Computed values

PBEsol gives Mg4BaSi3 (P4/mmm) a volume of the conventional unit cell (8 atoms) of 178.9 Å³.

r2SCAN+rVV10 gives Be2BO5Cl (C2) a volume of the conventional unit cell of 194.9 Å³ and a number of atoms in the cell of 18.

r2SCAN+rVV10 gives CaPt2BP (I4mm) a volume of the conventional unit cell of 146.9 Å³, a number of atoms in the cell of 10 and a volume per atom of 14.69 Å³.

r²SCAN gives fluorite-type neptunium dihydride (remark: not the ground state) a volume of the conventional unit cell (12 atoms) of 143.1 Å³.